DFT results

r2SCAN gives YScTe2 (space group Pmma) a formation energy of -1.42 eV atom⁻¹. r2SCAN gives Cd2Sc3InO8 (space group R-3m) (-3.6% isotropic strain within the (0001) plane) (remark: without LO-TO splitting) a maximum zone-center phonon frequency (no LO-TO splitting) of 663 cm^-1. r²SCAN+rVV10 predicts that the 121Sb Mössbauer spectrum of CsRb4KSb2 (space group P-6m2) has a site-averaged isomer shift δ_IS (rel. to InSb) of 0.72 mm/s. r2SCAN predicts that Na4ZnAs2 (space group R-3m) has a volume per atom of 26.7 A^3/atom. HISS predicts that bromine pentafluoride (space group Cmc2_1) (external pressure of 3 GPa) has a computed band-gap energy of 5.72 eV. r2SCAN predicts that PrB2C2 (space group P4/mbm) has a nearest-neighbour bond length d(B–C) of 1.53 Å and a nearest-neighbour bond length d(Pr–C) of 2.81 Å. HSE06 predicts that HgMg3Se3Te (space group P3m1) (remark: without LO-TO splitting) has a maximum zone-center phonon frequency (no LO-TO splitting) of 293 cm^-1. HSE06 predicts that AgNi3Al4 (space group P4/mmm) has a lowest zone-center optical phonon frequency (negative if imaginary) of 102.7 cm^-1.